First-principles data

Formula; Space group; System; Functional; Remark; Result
rhombohedral Rb2PoTe3O12; R-3m, no. 166; -; r2SCAN shifted to the HSE06 gap; -; "ordinary refractive index at 589 nm 2.02; c-axis refractive index at 589 nm 2.07"
rhombohedral PaFrAs2; R-3m, no. 166; -; r2SCAN+rVV10; -; "francium electric field gradient (V_zz) -40.3 ×10²¹ V/m²; EFG asymmetry (Fr) 0.00; protactinium electric field gradient (V_zz) 24.0 ×10²¹ V/m²; EFG asymmetry (Pa) 0.00; arsenic electric field gradient (V_zz) 4.59 ×10²¹ V/m²; EFG asymmetry (As) 0.00"
tetragonal AuRbTe2; P4/mbm, no. 127; -; r2SCAN+rVV10; -; cell volume per atom 34.7 A^3/atom
PdPt3; Cmmm; -; r²SCAN; -; mean ε2 over 800–2500 nm (interband only, no Drude term) 52
NaNiH3; Pm-3m; -; r2SCAN+U and HSE06; -; static dielectric constant κ 9.2
YSc2Rh3Ni6; C2/m; -; HSE; doubtful: it relaxed to a cell whose proportions differ from the given one's by over 8%; cell volume per atom 14.4 A^3/atom
CuFe0.5B0.5S2; I-42d, no. 122; randomly substituted solid solution; r²SCAN; -; "energy of mixing 25.5 meV/atom; interaction parameter Ω 0.408 eV per shared site; net spin magnetic moment per atom 0.00 μ_B/atom; mass density 4.18 g/cm3; relative volume deviation from Vegard's law 0.1 %"
TlBrF2; C2/m; -; r2SCAN with spin–orbit coupling; -; "SOC-induced valence-band spin splitting 0.00 meV; valence-band spin-splitting constant 0.00 eV Å; conduction-band spin splitting 0.00 meV; spin-splitting coefficient α_CB 0.00 eV Å"
orthorhombic Ga2InP3; Cmc2_1, no. 36; under biaxial strain of -2.4% in the (100) plane; r²SCAN; -; "E(ε) − E(0) 13.94 meV/atom; average of the two in-plane principal stresses (tension taken as positive) -4.286 GPa"
rhombohedral Zn2CuBa; R3m, no. 160; -; r²SCAN; metallic, and in good metals electrons carry most of the heat; "electronic contribution to the thermal conductivity at 300 K (Wiedemann–Franz law) 25 W/(m·K); ratio of bulk modulus to shear modulus 3.41; longitudinal sound velocity 3.36 km/s; transverse speed of sound 1.54 km/s; average elastic wave velocity v_m 1.74 km/s; Debye temperature θ_D 181 K; lower limit of lattice thermal conductivity 0.44 W/(m·K)"
tetragonal TaInSr2O6; I4/m, no. 87; p-type conduction; r2SCAN with spin–orbit coupling; -; "S at carrier concentration 1e+18 cm⁻³ and T = 900 K 901 uV/K; S at carrier concentration 1e+19 cm⁻³ and T = 900 K 702 uV/K; S at carrier concentration 1e+20 cm⁻³ and T = 900 K 504 uV/K; S at carrier concentration 1e+21 cm⁻³ and T = 900 K 308 uV/K"
triclinic Hg2CsBr4; P1, no. 1; -; AMSET (on r2SCAN's bands); -; "μ_e in the photodiode 5.4 cm²/Vs; hole drift mobility in the photodiode 0.6 cm²/Vs"
magnesium aluminate (100)/silicon (100) stack, fit 2; -; -; r2SCAN+rVV10; -; shortest distance across the interface 1.74 Å
orthorhombic VSe; Pnma, no. 62; -; GGA-PBEsol; -; electrical resistivity at 300 K 70.6 μΩ·cm
rhombohedral Hf6ON; R-3, no. 148; -; r²SCAN; -; "elastic shear modulus 88.9 GPa; elastic modulus (E) 225 GPa; Poisson's ratio ν 0.26; mass density 13.2 g/cm3; bulk modulus −V(∂P/∂V) 159 GPa; universal anisotropy factor A_U 0.15"
Fd-3m LuRh2(100) on Pna21 ZnGeN2(010); -; -; r2SCAN+rVV10; -; "shortest distance across the interface 1.96 Å; dipole-induced potential shift at the interface -1.11 eV"
rhombohedral BiLi6KO6; R-3m, no. 166; -; r²SCAN; -; "unsigned quadrupole coupling constant (QCC) of Li 0.185 MHz; max. NQR freq. (Li) 0.093 MHz; bismuth electric field gradient (V_zz) 11.0 ×10²¹ V/m²; EFG asymmetry (Bi) 0.00; unsigned quadrupole coupling constant (QCC) of Bi 112 MHz; max. NQR freq. (Bi) 18.7 MHz"
cubic In7Y; Fm-3m, no. 225; -; r²SCAN; -; "intensity reflection coefficient at 450 nm 78 %; intensity reflection coefficient at 550 nm 80 %; intensity reflection coefficient at 633 nm 82 %; intensity reflection coefficient at 650 nm 83 %"
monoclinic OsGe2; C2/m, no. 12; -; r²SCAN; -; 46 component of the elastic stiffness tensor in Voigt notation 21.4 GPa
orthorhombic SnBeAsP; I2_12_12_1, no. 24; Sb dopant on a Sn site, at the allowed chemical potentials that minimize its formation energy; r2SCAN with HSE06 band edges; further charges may be stable; "ΔE_f(q = +1) with the Fermi energy at the VBM 0.51 eV; ΔE_f(q = 0) with the Fermi energy at the VBM 1.47 eV"
thenardite-type Cd2SiO4; -; -; vdW-DF3-opt2; -; "rigidity modulus μ of the isotropic aggregate 41.5 GPa; isotropic modulus of elasticity E 112 GPa; ν (polycrystalline) 0.347; elastic stiffness constant C11 184 GPa; elastic stiffness constant C12 66.6 GPa; elastic stiffness constant C13 130 GPa"
monoclinic C4H20MnN4Te2; C2/c, no. 15; -; r2SCAN+rVV10; -; net magnetization 0.00 μ_B/atom
calcite-type GaBO3; -; (10-11) face, outermost layer half a plane of BO, subsurface O, from the bulk band edges; HSE; -; surface electron affinity χ 2.87 eV
crystalline NiPt–alumina interface; -; -; r2SCAN with HSE06 band edges; "a learned potential made the glass; doubtful"; p-type barrier height 3.148 eV